DFT results

Formula	Symmetry	Case	Method	Remark	Result	expt.
rock salt potassium bromide	-	-	AM05	-	theoretical band gap 4.42 eV	band gap = 7.4 eV
tetragonal Ag₆AuPt	P4/mmm	-	DFT-r2SCAN	metallic, and in good metals electrons carry most of the heat	ratio of bulk to shear moduli (K/G) 3.32; longitudinal speed of sound 3.72 km s⁻¹; transverse acoustic velocity 1.72 km s⁻¹; v_m 1.94 km s⁻¹; Debye temperature 225 K; minimum lattice thermal conductivity 0.60 W/m-K	-
PdNiIn2Bi	P3m1	(11-20) surface, 4.5 Å film	DFT-PBEsol	-	surface energy γ 0.74 J m-2	-
trigonal N₈O₆P₆Sr₃	P3̄	1s core orbital of nitrogen, reference: TiN, in space group 225	DFT-r2SCAN	-	binding energy relative to the valence band maximum 396.50 eV; core-level shift -0.67 eV; initial-state core-level shift -2.63 eV; final-state screening contribution to the chemical shift 1.96 eV	-
triclinic CrF₆Si	P1̄	-	r2SCAN+U	-	saturation magnetisation μ_0M_s 0.50 T	-
melt-quenched amorphous antimony-tellurium-selenium (9 at.% Sb, 54 at.% Te and 37 at.% Se)	-	-	r2SCAN with HSE06's shift	-	refractive index n at λ = 1550 nm 4.322	-
monoclinic CoMnS₄	P2₁/c	-	DFT-r2SCAN	-	E_f -0.54 eV atom⁻¹	-
trigonal HgO₆Si₂Zn	P3m1	-	mBJ	-	absorption edge at α = 10 μm⁻¹ 3.796 eV; R(589 nm) 11.01 %; n at 589 nm 1.989; extinction coefficient κ (λ = 589 nm) 0.083; n at 193 nm 2.020; extinction coefficient κ (λ = 193 nm) 0.487	-
tetragonal Co₄La₈Sr	I4/m	-	DFT-r2SCAN	-	strontium 4d density of states at the Fermi energy per eV per strontium atom 0.97; lanthanum 5d density of states at the Fermi energy per eV per lanthanum atom 0.84; lanthanum 4f density of states at the Fermi energy per eV per lanthanum atom 0.078; cobalt 3d density of states at the Fermi energy per eV per cobalt atom 0.26	-
Li2PbSnS2Se2	P-42m	P2 order with 67% unlike pairs	HLE16	-	CBM effective mass 1.21 m0	-
Cu2CdSnTe3Se	Cm	-	r2SCAN+rVV10	-	effective mass m_n* for electrons 20° away from the a axis 0.17 m0; effective electron mass in the b direction 0.17 m0; m_e* (20° from c*) 0.21 m0	-
tetragonal MgTe₂Zn	P4̄m2	-	r2SCAN and r2SCAN+rVV10	-	optical permittivity ε_opt 6.26; lattice contribution to the static dielectric constant 2.51; index of refraction 2.50; linear birefringence 0.031; electronic zero-frequency reflectivity R(0) 0.184; α_e 18.7 Å³ per formula unit	-
tetragonal Br₆HgK₄	P4/mnc	-	r2SCAN+rVV10	-	E_f -1.60 eV atom⁻¹	-
NiPdZn4	C2/m	-	DFT-r2SCAN	-	interband part of Im ε(ω) at a photon energy of 0.5 eV 53; interband part of Im ε(ω) at a photon energy of 0.75 eV 29; interband part of Im ε(ω) at a photon energy of 1 eV 15; interband part of Im ε(ω) at a photon energy of 1.25 eV 11; interband part of Im ε(ω) at a photon energy of 1.5 eV 10; interband part of Im ε(ω) at a photon energy of 2 eV 13	-
tetragonal Nb₂Rh	I4/mcm	(100) surface, slab thickness = 9.3 Å	DFT-r2SCAN	-	work function Φ 3.84 eV	-
tetragonal IrMgSn₄	I4/mcm	-	DFT-r2SCAN	-	n(Ir 5d) per atom summed over filled states 8.2; E_F-referenced center of mass of the occupied Ir 5d partial DOS -3.36 eV; n(Sn 5s) per atom summed over filled states 1.6; E_F-referenced center of mass of the occupied Sn 5s partial DOS -7.51 eV; n(Sn 5p) per atom summed over filled states 2.7; E_F-referenced center of mass of the occupied Sn 5p partial DOS -3.89 eV	-
rhombohedral O₃ScTi	R3̄	-	r2SCAN+U	-	ab-plane hole mass 9.6 m0	-
monoclinic AgGa₂In	P2₁/m	-	DFT-r2SCAN	-	interband part of Im ε(ω) at a photon energy of 3 eV 10; interband part of Im ε(ω) at a photon energy of 5 eV 2.3	-
orthorhombic GeO₈Sn₃	Immm	hydrogen interstitial	DD-RSH-CAM	-	(+/0) CTL above the VBM 4.18 eV; (+/0) CTL below the CBM 0.02 eV	-
monoclinic B₈Ir₂Rh₄Ti₇	Pm	-	DFT-r2SCAN	-	E_f -0.93 eV atom⁻¹	-
hexagonal CoN₃Ra₃	P6₃/m	-	DFT-r2SCAN	-	electronic density of states at the Fermi level N(E_F) 0.59 per eV per atom	-
monoclinic AsCuPd₃	P2₁/m	-	DFT-r2SCAN	-	free-carrier plasma energy without interband screening 4.01 eV; lowest bare plasma energy over all polarisations 3.30 eV; quasi-static Q_LSPR (−ε_1/ε_2) at 633 nm 0.25; solar absorptivity of the opaque material 38 %; luminous transmittance of a 10 nm thick film 25 %; energy width ΔE of the hyperbolic window 0.00 eV	-
tetragonal GaSr₂	I4/mmm	-	r2SCAN+rVV10	-	n(Ga 4s) per atom summed over filled states 1.7; n(Ga 4p) per atom summed over filled states 3.0; E_F-referenced center of mass of the occupied Ga 4p partial DOS -1.14 eV	-
orthorhombic Mg₂NiO₃	Immm	at a temperature of 600 K	r2SCAN+U	-	lattice thermal conductivity along the a axis within a single 100 nm grain 10 W/m-K; phonon thermal conductivity in the b direction inside one 100 nm grain 7.7 W/m-K; phonon thermal conductivity in the c direction inside one 100 nm grain 7.1 W/m-K	-